## Ag4Sb (C2/m)
r2SCAN+SOC results
volume of the unit cell: 189.7 Å³
number of formula units Z: 2

## ScCoBi (F-43m)
r2SCAN results
volume of the unit cell (Z = 4): 244.1 Å³

## Cr4C3N (P-6m2)
PBEsol results
conventional cell volume: 63.68 Å³
number of formula units Z: 1
volume per atom: 7.960 Å³

## Ge2P2Te5 (P-3m1)
sX-LDA results
unit-cell volume (Z = 1): 226.0 Å³

## Ba2MnAlF9 (P2_1)
PBE+U results
unit cell volume: 396.8 Å³
number of atoms in the cell: 26
volume per atom: 15.26 Å³

## ZrTiPd (I4mm)
PET-OMat-S (machine-learned potential) results
cell volume: 109.2 Å³
number of atoms in the cell: 6

## Rb2BeSe2 (Ibam)
r2SCAN+rVV10 results
cell volume V (20 atoms): 576.8 Å³

## K3Sb2 (P4/mbm)
r2SCAN results
volume of the unit cell (10 atoms): 411.6 Å³
volume per atom: 41.16 Å³

## alpha-MoB2 (P6/mmm)
r2SCAN results
volume of the unit cell: 26.22 Å³
number of formula units Z: 1
volume per atom: 8.740 Å³

## Cs2ScO6Cl (Fm-3m)
sX-LDA results
unit-cell volume (40 atoms): 492.9 Å³
volume per atom: 12.32 Å³

## Ga2Al3PSb2As2 (C2)
HSE06 results
cell volume: 986.0 Å³
number of atoms in the cell: 40

## EuTa2WS6 (P-6)
r2SCAN results
unit-cell volume: 209.4 Å³
number of formula units Z: 1